First-principles data

## In2Ga3AlSb6 (P3m1)
PBEsol results
volume of the unit cell (Z = 1): 368.1 Å³

## germanium diselenide (P3121)
r²SCAN results
volume of the unit cell: 246.4 Å³
number of atoms in the cell: 9
volume per atom: 27.38 Å³

## InAl4GaN6 (Cm)
r2SCAN+D3(BJ) results
volume of the unit cell (Z = 2): 268.7 Å³
volume per atom: 11.20 Å³

## Bi2Ga4O9 (Pbam)
vdW-DF3-opt2 results
volume of the unit cell (30 atoms): 396.6 Å³
volume per atom: 13.22 Å³

## CaNbRh (P4/nmm)
r2SCAN+rVV10 results
volume of the unit cell: 127.0 Å³
number of formula units Z: 2
volume per atom: 21.17 Å³

## Zn2TcO4 (C2221)
r²SCAN results
volume of the unit cell (Z = 8): 612.6 Å³
volume per atom: 10.94 Å³

## Co3Ga2Ge (Cmmm)
PET-OMat-S (machine-learned potential) results
volume of the unit cell (Z = 2): 145.6 Å³

## w-boron nitride
PBE results
volume of the unit cell: 23.89 Å³
number of atoms in the cell: 4

## Ir2AgZn3 (Cmmm)
r²SCAN results
volume of the unit cell: 168.4 Å³
number of formula units Z: 2

## TiPdGe (P-62m)
PBE results
volume of the unit cell: 142.8 Å³
number of atoms in the cell: 9

## Tl3NiF5 (Pmm2)
r2SCAN+U results
volume of the unit cell: 156.1 Å³
number of atoms in the cell: 9

## AlMo2N5 (P-1)
r²SCAN results
volume of the unit cell: 1092 Å³
number of formula units Z: 10
volume per atom: 13.65 Å³

## K2BeP2 (Cmc21)
r2SCAN+rVV10 results
volume of the unit cell (Z = 4): 452.4 Å³

## TlGa2Sb3 (I-4m2)
PET-OMat-S (machine-learned potential) results
volume of the unit cell (12 atoms): 394.9 Å³

## Mg2HfTa3N6 (P63/mcm)
r²SCAN results
volume of the unit cell (Z = 2): 251.5 Å³

## MnNi2Zn2 (P2/m)
r²SCAN results
volume of the unit cell: 122.9 Å³
number of atoms in the cell: 10
volume per atom: 12.29 Å³